Simulation summary

At the r2SCAN+rVV10 with HSE06 band edges level, tetragonal PaAs2(001) on top of cubic scandium fluoride (100) (remark: this method failed a lab check: a barrier's change between two metals on one substrate) shows an n-SBH of 2.59 eV and a p-SBH of 6.20 eV.
According to r2SCAN+rVV10 with HSE06 band edges, the rhenium(0001)–wurtzite-type zinc oxide (10−10) interface has an n-SBH of -0.04 eV.
According to r2SCAN with HSE06 band edges, the InGaP2(110)/Nb3Ga interface (remark: this method failed its lab check) has an n-SBH of 0.67 eV and a p-SBH of 1.07 eV.
According to r2SCAN with hybrid band edges, amorphous Ta0.9Al0.1O2.06N0.23 on 4H-SiC (remark: a learned potential made the glass; this method failed a lab check: barrier for electrons) has a conduction band offset (CBO, barrier for electrons) of 0.055 eV.
According to r2SCAN+rVV10 with HSE06 band edges, tetragonal niobium arsenide (103) on top of hexagonal cadmium bromide (0001) [4H polytype] (remark: this method failed a lab check: a barrier's change between two metals on one substrate) has an n-SBH of 0.72 eV and a p-SBH of 3.17 eV.
At the r2SCAN with HSE06 band edges level, the α-Ga2O3(0001)/AuSn interface (remark: this method failed its lab check) shows an n-SBH of 1.55 eV and a p-SBH of 3.08 eV.
According to r2SCAN+rVV10 with HSE06 band edges, cubic LaZn(110) on top of orthorhombic Sr3SiO(100) (remark: this method failed a lab check: a barrier's change between two metals on one substrate) has an n-SBH of 0.638 eV and a p-SBH of 0.0457 eV.
According to r2SCAN+rVV10 with HSE06 band edges, P6/mmm MgB2(10-11) on Pm-3m RbCaF3(100) (remark: this method failed a lab check: a barrier's change between two metals on one substrate) has an n-SBH of 2.36 eV and a p-SBH of 6.36 eV.
At the r2SCAN+rVV10 with HSE06 band edges level, monolayer MoTe2 on PtTe2 (remark: this method failed a lab check: a barrier's change between two contacts, against spectra) shows an n-SBH of 0.577 eV and a p-SBH of 0.799 eV.
According to r2SCAN+rVV10 with HSE06 band edges, tetragonal dimolybdenum nitride (101) on top of hafnium oxide (011) (Pbca) (remark: this method failed a lab check: a barrier's change between two metals on one substrate) has an n-SBH of 1.67 eV and a p-SBH of 4.34 eV.
According to r2SCAN+rVV10 with HSE06 band edges, a Cu3Au(111) contact to 1L tungsten diselenide (remark: this method failed a lab check: a barrier's change between two contacts, against spectra) has an n-SBH of 0.729 eV and a p-SBH of 1.02 eV.
According to r2SCAN+rVV10 with HSE06 band edges, cubic silver(111) on top of orthorhombic La3TaO7(110) (remark: this method failed a lab check: a barrier's change between two metals on one substrate) has an n-SBH of 2.56 eV and a p-SBH of 2.37 eV.